DFT results

MgScZr (I4mm) | HSE06 | volume of the conventional unit cell (6 atoms): 141.4 Å³ | volume per atom: 23.57 Å³
HfSnSe3S (Cm, No. 8) | rVV10 | conventional cell volume (Z = 4): 623.2 Å³
Mn2FeGa (P4/mmm) | MACE-MPA-0 (machine-learned potential) | cell volume V (Z = 1): 51.04 Å³
Ba2Se3S (P1) | PBE | unit-cell volume: 198.0 Å³ | number of formula units Z: 1
Te (Pm-3m) | vdW-DF-cx | unit cell volume: 32.65 Å³ | number of atoms in the cell: 1
ErPt2Si2 (P4/nmm, No. 129) | r2SCAN | cell volume: 169.1 Å³ | number of atoms in the cell: 10
CsSe3Cl (P2) | r2SCAN | unit cell volume (5 atoms): 181.3 Å³
cubic perovskite RbCaH3 | r2SCAN | unit-cell volume (5 atoms): 92.05 Å³
Be2HgSSe2 (Cmc2_1, No. 36) | r2SCAN | volume of the unit cell: 468.5 Å³ | number of atoms in the cell: 24 | volume per atom: 19.52 Å³
WIrO4 (Cmmm, No. 65) | PBEsol | unit cell volume: 130.9 Å³ | number of formula units Z: 2
AgBGeSe4 (I-4, No. 82) | WC | conventional cell volume: 329.3 Å³ | number of formula units Z: 2 | volume per atom: 23.52 Å³
MnNi5Sn2N2 (I4/mmm, No. 139) | SevenNet-l3i5 (machine-learned potential) | conventional cell volume (20 atoms): 239.8 Å³
Mo (Fm-3m, No. 225) | PBEsol | cell volume V (4 atoms): 62.28 Å³
NbTi2Se6 (C2/m, No. 12) | LDA | conventional cell volume (Z = 2): 363.6 Å³ | volume per atom: 20.20 Å³
RhInSb2 (C2/c, No. 15) | r²SCAN+rVV10 | unit cell volume (Z = 8): 758.7 Å³
Lu3AlO6 (R-3, No. 148) | r2SCAN | cell volume (hexagonal axes): 741.6 Å³ | number of atoms in the cell: 60